formula & symmetry & functional & volume per atom [Å³/atom] \\
\hline
KLi2NbSe4 & I-42m, No. 121 & r2SCAN+rVV10 & 26.5 \\